Computed values

* Na<sub>2</sub>CuClBr<sub>2</sub> (P3m1): PBE+D3(BJ) unit cell volume (Z = 1) 131.1 Å³
* CrFeB<sub>8</sub> (P2<sub>1</sub>/c): DFT (PBE) cell volume V 146.6 Å³, number of atoms in the cell 20, volume per atom 7.330 Å³